First-principles data

1. Ba3Ti3O6(BO3)2 (P-62m): DFT-r2SCAN highest frozen-ion linear electro-optic coefficient 0.45 pm/V